{"compound": "YCuO2 (10-10) [P63/mmc]/HfZrO4 (001) [P-1] [baddeleyite (001)] stack", "method": "r2SCAN+rVV10", "work of separation [J m-2]": 1.93, "closest atomic contact across the interface [Å]": 1.85, "interfacial dipole [eV]": -1.15}
{"compound": "TaFe", "space_group": "Pm-3m", "method": "r2SCAN", "ε2^inter(0.5 eV)": 22, "ε2^inter(0.75 eV)": 23, "ε2^inter(1 eV)": 26, "ε2^inter(1.25 eV)": 30, "ε2^inter(1.5 eV)": 27, "ε2^inter(2 eV)": 24}
{"compound": "monoclinic Ti5GaS8", "space_group": "C2/m", "method": "HSE06", "calculated direct band gap [eV]": 0.63}
{"compound": "MgGeO3 ilmenite", "system": "T = 600 K", "method": "r2SCAN", "phonon frequency below which 50% of the heat is carried [1/cm]": 99, "phonon frequency below which 90% of the heat is carried [1/cm]": 300}